First-principles data

crystal & space group & theory & result \\
\hline
InAg2AsSe4 & P1 & r²SCAN+rVV10 & volume of the conventional unit cell (Z = 1) 181.8 Å³ \\
Ge3Si3N8 & P3 & PBEsol & volume of the conventional unit cell 324.2 Å³; number of formula units Z 2 \\
Co5Fe & Cmmm & MEAM (force field) & volume of the conventional unit cell (Z = 2) 134.8 Å³ \\
NbW3S4Te4 & P3m1 & PBE+D3(BJ) & volume of the conventional unit cell 249.2 Å³; number of atoms in the cell 12 \\
InGa2AgSc4 & R-3m & r2SCAN & volume of the conventional unit cell (hexagonal axes, 24 atoms) 481.5 Å³; volume per atom 20.06 Å³ \\
Al2Cu3Co2 & R3m & r2SCAN & volume of the conventional unit cell (hexagonal axes, Z = 3) 256.6 Å³ \\
O3-type CrNaS2 & R-3m & r2SCAN & volume of the conventional unit cell (hexagonal axes) 214.6 Å³; number of atoms in the cell 12; volume per atom 17.88 Å³ \\
NbNi & P4/nmm & r2SCAN & volume of the conventional unit cell (4 atoms) 57.54 Å³ \\
Ga5IrSc3 & P-62m & HSE06 & volume of the conventional unit cell 157.2 Å³; number of formula units Z 1 \\
Zn2PdAu & Fm-3m & PET-MAD-S 1.6 (machine-learned potential) & volume of the conventional unit cell 235.3 Å³; number of atoms in the cell 16; volume per atom 14.71 Å³ \\
W3Ta & Immm & r2SCAN & volume of the conventional unit cell 131.1 Å³; number of atoms in the cell 8 \\
B2 IrSc & - & r²SCAN0 & volume of the conventional unit cell (2 atoms) 32.70 Å³; volume per atom 16.35 Å³ \\